Calculated properties

ZrAlNi6 (#123)
functional: MACE-MPA-0 (machine-learned potential)
cell volume V (Z = 1): 99.11 Å³
volume per atom: 12.39 Å³